First-principles data

When largely disordered CaRu on a-ZrO2, interfacial oxygen 4.5 nm⁻² is calculated with r²SCAN with HSE06 band edges (remark: a learned potential made the glass; doubtful), the Schottky barrier height for holes is 4.292 eV.

We ran r²SCAN with dielectric-dependent hybrid r²SCAN band edges on epitaxial SrTiO3 on Ge(001), with 0 added O atoms (remark: this method failed its lab check) and found that its hole barrier height is 2.75 eV.

We ran r²SCAN with HSE06 band edges on Zr3W on a-SiO2 (remark: a learned potential made the glass; doubtful) and found that its Schottky barrier height for holes is 5.65 eV.

When BiOBr monolayer in contact with PdTe2 is calculated with r²SCAN+rVV10 with HSE06 band edges (remark: this method failed a lab check: a barrier's change between two contacts, against spectra), the Schottky barrier height for holes is 3.179 eV.

We ran r²SCAN with hybrid band edges on a-B0.6Ge0.4O1.7 on a GaN substrate (remark: a learned potential made the glass) and found that its hole barrier height is 2.598 eV.

We ran r²SCAN+rVV10 with HSE06 band edges on a NbP(001)/Cs2TeBr6(100) stack (remark: this method failed a lab check: a barrier's change between two metals on one substrate) and found that its Schottky barrier height for holes is 1.55 eV.

We ran r²SCAN with hybrid band edges on a-Ta2O5 on a 4H-SiC substrate (remark: a learned potential made the glass) and found that its hole barrier height is 2.08 eV.

We ran r²SCAN with HSE06 band edges on Ag on a-Al2O3 (remark: a learned potential made the glass; doubtful) and found that its Schottky barrier height for holes is 4.26 eV.